Compound, Symmetry, System, Functional, Remark, Result
CrP3O9, P2_1/c, at 300 K, r2SCAN+U, -, κL 2.0 W/mK; phonon thermal conductivity of the isotopically pure crystal 2.0 W/mK; lattice contribution to the thermal conductivity with 100 nm grains 1.6 W/mK; phonon thermal diffusivity Dph 1.2 mm²/s; volumetric heat capacity at constant volume 1.71 MJ/(m³ K); anharmonic phonon line width in % of frequency (heat-capacity-weighted average) 2.7
La4CoIr, Cmmm, -, r2SCAN, -, 5d-projected electron count per La site in the occupied bands 2.1; normalized first moment of the occupied La 5d projected density of states about EF -1.85 eV; 4f-projected electron count per La site in the occupied bands 0.2; normalized first moment of the occupied La 4f projected density of states about EF -1.85 eV; 3d-projected electron count per Co site in the occupied bands 8.0; normalized first moment of the occupied Co 3d projected density of states about EF -1.62 eV
Ba6Te3SeS2, C2/m, "F on S's site, in the growth that favours it most", r2SCAN+rVV10 with HSE06 band edges, -, defect formation energy at mid-gap -0.21 eV
Li6I5Br, C2/m, -, r2SCAN+rVV10, -, energy above the convex hull 9 meV per atom; atomization energy per atom 2.96 eV per atom; calculated density 4.10 g/cm³; energy of formation including the spin-orbit interaction -1.405 eV per atom
SrRuAs2, P4/nmm, -, r2SCAN, -, principal EFG component Vzz at the Sr site -5.21 ×10²¹ V/m²; EFG asymmetry parameter η at the Sr site 0.00; absolute value of the nuclear quadrupole coupling constant of strontium 38.4 MHz; highest-frequency Sr NQR line 6.40 MHz; principal EFG component Vzz at the Ru site 4.83 ×10²¹ V/m²; EFG asymmetry parameter η at the Ru site 0.00
NiAs-type PtSn, P63/mmc, 119Sn Mössbauer spectrum, r2SCAN, -, isomeric shift of Sn referred to CaSnO3 or SnO2 1.74 mm/s; Sn quadrupole splitting -0.50 mm/s; principal EFG component Vzz at the Sn site 5.97 ×10²¹ V/m²; EFG asymmetry parameter η at the Sn site 0.00
ErMnSi, Pnma, -, r2SCAN, -, "unscreened plasma frequency 1.99 eV; √⟨v_F²⟩ 1.84 ×10⁵ m/s; ρ·λ 24.8 ×10⁻¹⁶ Ω m²; ωp,min 1.87 eV; plasma frequency along the direction where it is highest 2.20 eV; ρ0λ along the best axis 20.4 ×10⁻¹⁶ Ω m²"
Ge2SeTe, -, free-standing 2D crystal, mTASK, -, calculated Eg (direct) 1.838 eV
Sr3SnAs4, Pnma, "sulfur on the arsenic site, site 4c at 0.18 0.25 0.79", DD-RSH-CAM, further charges may be stable, charge-state transition level (+/0) referenced to the VBM 1.17 eV; charge-state transition level (+/0) under the CBM 0.01 eV
KAsF6, R-3, -, r2SCAN, -, principal EFG component Vzz at the K site 0.47 ×10²¹ V/m²; EFG asymmetry parameter η at the K site 0.00; absolute value of the nuclear quadrupole coupling constant of potassium 0.691 MHz; highest-frequency K NQR line 0.345 MHz; principal EFG component Vzz at the As site -0.45 ×10²¹ V/m²; EFG asymmetry parameter η at the As site 0.00
Cs7TaO6, Ibam, -, r2SCAN+rVV10, -, formation enthalpy -1.94 eV per atom
LuFe4B, P6/mmm, "C substituting for B, 1 in 6", PBEsol, -, D(E) averaged from about 0.4 eV below to about 0.4 eV above EF 0.873 states/eV per atom; DOS spin polarization near EF -20.27 %; total spin magnetic moment of the cell 40.87 μB; highest spin moment of any atom 2.312 μB
La2Cu7Al, P-4m2, -, r2SCAN, -, elastic tensor component C11 119 GPa; elastic tensor component C12 64.2 GPa; elastic tensor component C13 88.7 GPa; elastic tensor component C33 113 GPa; elastic tensor component C44 28.6 GPa; elastic tensor component C66 5.1 GPa
SrLaRh2Al4, Amm2, -, r2SCAN, -, perceptual lightness L* 74; a* value 5; CIELAB b* -1; CIELAB chroma C* 5
chopinite Mg3(PO4)2, P2_1/c, at 600 K, r2SCAN, -, upper cut-off frequency enclosing 50% of the integrated spectral thermal conductivity κ(ω) 86 1/cm; upper cut-off frequency enclosing 90% of the integrated spectral thermal conductivity κ(ω) 222 1/cm
La2Ag4InSn3, P-4m2, -, r2SCAN, -, absolute value of the nuclear quadrupole coupling constant of indium 209 MHz; highest-frequency In NQR line 34.9 MHz
Ti2AlC(0001) (P6_3/mmc)/Bi2OS2(001) (P4/nmm) stack, -, -, r2SCAN+rVV10 with HSE06 band edges, this method failed a lab check: a barrier's change between two metals on one substrate, φBp 1.37 eV
CuHgInTe3, C222_1, -, HSE06, -, calculated band gap 0.65 eV
2H-AlN, -, beryllium on the aluminum site complexed with beryllium on the aluminum site, HSE06, shallow levels aren't counted, most negative thermodynamically stable charge state -2 e
Pt2GeP2S (010), Pca2_1, -, r2SCAN, -, specific surface energy 1.11 J/m2
RuO3, P6_322, -, r2SCAN, -, elastic tensor component C11 274 GPa; elastic tensor component C12 105 GPa; elastic tensor component C13 126 GPa; elastic tensor component C33 334 GPa; elastic tensor component C44 181 GPa
K5NpO6, C2/m, -, r2SCAN, -, principal EFG component Vzz at the Np site -7.12 ×10²¹ V/m²; EFG asymmetry parameter η at the Np site 0.88
BiTeAt, P3m1, -, r2SCAN+rVV10, -, mh (∥ ab) 0.57 m_e; hole eff. mass (c direction) 0.80 m_e
PdAu6Zn5, Cmmm, -, r2SCAN, "metallic, and in good metals electrons carry most of the heat", bulk-to-shear modulus ratio 6.32; longitudinal sound velocity 3.34 km/s; transverse speed of sound 1.21 km/s; Debye-averaged speed of sound 1.37 km/s; Debye temperature 163 K; theoretical minimum κL 0.51 W/mK